Calculated properties

## ZrW2(100)/CaHBr(001) interface
r²SCAN+rVV10 results
remark: this method failed a lab check: work of separation
work of separation (WoS): 0.666 J/m²

## Os(0001)/Y2SiO5(−111) stack
r²SCAN+rVV10 results
remark: this method failed a lab check: a work of adhesion's change between two substrates
interfacial cleavage energy: 1.29 J/m²
adhesion energy W_ad (capped at twice the metal's surface energy): 1.29 J/m²
contact angle θ: 130 deg

## LaB6(111)/Na3NpO6H2(010) interface
r²SCAN+rVV10 results
remark: this method failed a lab check: work of separation
work of separation (WoS): 1.51 J/m²

## SrN6(113)/In2Ge2O7(010) interface
r²SCAN+rVV10 results
work of separation (WoS): 1.13 J/m²
minimum atom–atom distance between film and substrate: 2.26 Å
interface dipole Δ: -0.961 eV

## hexagonal C(0001)/ZnSnSb2(101) interface
r²SCAN+rVV10 results
remark: this method failed a lab check: work of separation
work of separation (WoS): 0.151 J/m²

## ZnO(0001)A/WSe2(0001) interface
r²SCAN+rVV10 results
work of separation (WoS): 0.545 J/m²
minimum atom–atom distance between film and substrate: 2.76 Å
interface dipole Δ: 0.547 eV

## Ga(010)/Li3PO4(110) stack
r²SCAN+rVV10 results
remark: this method failed a lab check: a work of adhesion's change between two substrates
interfacial cleavage energy: 0.320 J/m²
adhesion energy W_ad (capped at twice the metal's surface energy): 0.316 J/m²
contact angle θ: 140 deg

## C2/c ZnSiO3(110) on Fm-3m Ar(111)
r²SCAN+rVV10 results
work of separation (WoS): 0.142 J/m²
minimum atom–atom distance between film and substrate: 3.24 Å
interface dipole Δ: 0.239 eV